First-principles data

Within r²SCAN+D3(BJ), C$_{9}$H$_{8}$INO$_{2}$S (P$\bar{1}$, #2) (remark: without LO-TO splitting) is found to have a highest-frequency Γ mode without LO–TO splitting of 3139 cm-1.
SrCu$_{3}$ (P6$_{3}$/mmc, #194) was studied in DFT-r2SCAN, where its reflectivity (450 nm) equals 50 %, its reflectivity (550 nm) equals 56 %, its reflectivity (633 nm) equals 63 % and its reflectivity (650 nm) equals 64 %.
Within r²SCAN+rVV10 with HSE06 band edges, a tin-for-antimony substitution (Sn$_{Sb}$) in antimony tritelluride (C2/m, #12) (4i site at (0.02, 0, 0.29), under the growth conditions most favorable for the defect) (remark: further charges may be stable) is found to have a charge-state +1 formation energy (E$_{F}$ at the VB maximum) of 0.66 eV and a charge-state -1 formation energy (E$_{F}$ at the VB maximum) of 0.82 eV.
La on Sr's site in SrZnAsF (P4/nmm) was studied in DFT-HSE06 (remark: further charges may be stable), where its charge-state transition level (+/0) referenced to the VBM equals 1.49 eV and its charge-state transition level (+/0) under the CBM equals 0.01 eV.
Ti$_{6}$Sn$_{2}$N (P$\bar{3}$m1, #164) was studied in DFT-r2SCAN, where its bulk modulus K equals 131 GPa.
In0.75Ga0.25As0.75Sb0.25/InP0.6875Sb0.3125 on GaSb(001) was studied in HSE06 + spin-orbit coupling, where its valence band offset ΔE$_{v}$ (positive if lower in InP$_{0.6875}$Sb$_{0.3125}$) equals 0.086 eV.
MnTeSe4 (C2/m) (at 300 K) was studied in r²SCAN+rVV10 (remark: metallic, and in good metals electrons carry most of the heat; the lattice part leaves out scattering by electrons, so may be too high), where its phononic part of the thermal conductivity equals 5.2 W/m·K, its κ$_{lat}$ without phonon-isotope scattering equals 5.3 W/m·K, its κ$_{L}$ at 100 nm grain size equals 3.7 W/m·K, its lattice thermal diffusivity equals 3.2 mm²/s, its volumetric heat capacity at constant volume equals 1.64 MJ/(m³ K) and its heat-capacity-weighted anharmonic linewidth (% of frequency) equals 1.6.
Within PBE+D3, Ti$_{3}$GeC$_{2}$ (P6$_{3}$/mmc, #194) is found to have a second-order elastic constant C$_{33}$ of 354 GPa, a second-order elastic constant C$_{44}$ of 150 GPa and a second-order elastic constant C$_{66}$ of 141 GPa.
Within DFT-r2SCAN, YAg$_{2}$Al$_{2}$ (I4/mmm, #139) is found to have an unscreened intraband plasma energy of 6.22 eV, an unscreened plasma energy (minimum over polarisation directions) of 5.48 eV, a position of the lowest plasmon resonance of 12.33 eV, a localized surface plasmon resonance quality factor −ε$_{1}$/ε$_{2}$ at 633 nm of 0.36, a solar absorptance of an opaque sample of 36 % and a visible light transmittance of a 10 nm film of 34 %.
TlCoUS$_{3}$ (Cmcm, #63) (T = 300 K) was studied in DFT-r2SCAN, where its percentage ratio of third-order to harmonic forces under classical thermal sampling equals 22, its four-phonon scattering as a percentage of all scattering of heat-carrying phonons equals 26 and its coherence contribution to lattice thermal conductivity in percent equals 8.
Interstitial sulfur (S$_{i}$) in germanium disulphide (I$\bar{4}$2d, #122) (in the growth regime where the defect forms most readily) was studied in r²SCAN with HSE06 band edges (remark: further charges may be stable), where its defect formation enthalpy with the Fermi energy at midgap equals 0.97 eV.
Within DFT-r2SCAN, SrCaGaGeN (P2$_{1}$/m, #11) is found to have an abs(C$_{Q}$) for Ca of 1.52 MHz, a maximum calcium nuclear quadrupole resonance (NQR) frequency of 0.306 MHz, a zz component of the Ga electric-field-gradient tensor in its principal axis system of 17.1 ×10²¹ V/m², a Ga quadrupolar asymmetry parameter η$_{Q}$ of 0.37, an abs(C$_{Q}$) for Ga of 70.8 MHz and a maximum gallium nuclear quadrupole resonance (NQR) frequency of 36.2 MHz.
Within DFT-r2SCAN, Na3LiRuO5 (P-1) is found to have an abs(C$_{Q}$) for Ru of 113 MHz and a maximum ruthenium nuclear quadrupole resonance (NQR) frequency of 31.3 MHz.
Within DFT-r2SCAN, La2O2Te (P63/mmc) is found to have an elastic shear modulus of 45.3 GPa, a Young's modulus E of 116 GPa, a Poisson's ratio σ of 0.28, a ρ of 6.39 g cm⁻³, a bulk modulus of 85.8 GPa and a universal anisotropy of 0.18.
Within DFT-HSE06, Al on Zr's site in Ca2Zr3O8 (C2/m) (site 2a at 0 0 0) is found to have a charge-state transition level (+/−) referenced to the VBM of 1.33 eV and a charge-state transition level (+/−) under the CBM of 4.07 eV.
Within DFT-HSE06, a silicon-for-arsenic substitution (Si$_{As}$) in Ta$_{4}$Co$_{5}$As$_{5}$ (I$\bar{4}$, #82) (at (x, y, z) = (0.09, 0.21, 0.75), Wyckoff 8g) is found to have a charge-state transition level (+/0) referenced to the VBM of 0.77 eV, a charge-state transition level (+/0) under the CBM of 1.12 eV, a charge-state transition level (0/−) referenced to the VBM of 1.14 eV and a charge-state transition level (0/−) under the CBM of 0.75 eV.
The (001) surface of MgCuAs (P4/nmm) (ending in Mg over As, from the bulk band edges) was studied in DFT-r2SCAN, where its surface electron affinity χ equals 2.95 eV.
A15 trimolybdenum silicide (Pm$\bar{3}$n, #223) (T = 600 K) was studied in DFT-r2SCAN (remark: metallic, and in good metals electrons carry most of the heat; by r2SCAN, their part is 56 W/(m K) at 300 K; the lattice part leaves out scattering by electrons, so may be too high), where its phononic part of the thermal conductivity equals 21 W/m·K, its κ$_{lat}$ without phonon-isotope scattering equals 25 W/m·K, its κ$_{L}$ at 100 nm grain size equals 14 W/m·K, its lattice thermal diffusivity equals 7.6 mm²/s, its volumetric heat capacity at constant volume equals 2.76 MJ/(m³ K) and its heat-capacity-weighted anharmonic linewidth (% of frequency) equals 0.66.
Y$_{4}$Te$_{3}$Se (R$\bar{3}$m, #166) was studied in r²SCAN+rVV10, where its ρλ product along the least favorable axis equals 38.6 ×10⁻¹⁶ Ω m².
K2Zn(CN)4 (Fd-3m) was studied in DFT-PBE, where its second-order elastic constant C$_{33}$ equals 24.4 GPa, its second-order elastic constant C$_{44}$ equals 4.0 GPa and its second-order elastic constant C$_{66}$ equals 4.0 GPa.
glassy (HfO$_{2}$)$_{0.571}$(Nb$_{2}$O$_{5}$)$_{0.238}$(La$_{2}$O$_{3}$)$_{0.122}$(SiO$_{2}$)$_{0.068}$ was studied in r²SCAN+rVV10 (remark: a learned potential made the glass), where its average Born dynamical charge of hafnium equals 5.11 e, its average Born dynamical charge of lanthanum equals 4.42 e, its average Born dynamical charge of niobium equals 5.54 e, its average Born dynamical charge of oxygen equals -2.43 e and its average Born dynamical charge of silicon equals 3.60 e.
rubidium hexachlorotechnetate (Fm$\bar{3}$m, #225) was studied in r²SCAN+rVV10, where its computed E$_{g}$^dir equals 2.12 eV.
Within r²SCAN+rVV10, La$_{2}$Hf$_{2}$O$_{5}$Te$_{2}$ (I4/mmm, #139) (T = 600 K) is found to have a median group speed of heat-carrying modes in the direction of best heat conduction of 1.9 km/s and a median phonon scattering time for heat-carrying modes in the direction of best heat conduction of 7.5 ps.
Ti2AuNiCu2In2 (P-4m2) was studied in DFT-r2SCAN, where its ρ equals 9.508 g cm⁻³, its ⟨d$_{NN}$⟩ equals 2.689 Å, its length of lattice vector a equals 4.365 Å, its lattice parameter c equals 6.490 Å and its mean Ti-site bond distance (CN = 14) equals 2.900 Å.